Computed values

| compound | symmetry | theory | cell volume (Z = 1) [Å³] |
|---|---|---|---|
| trigonal Pb6GeSi5 | P3m1 | r²SCAN | 359.7 |